DFT results

[DFT-LDA] chalcopyrite CuInSe2 (I-42d): volume of the unit cell (Z = 4) = 378.2 Å³, volume per atom = 23.64 Å³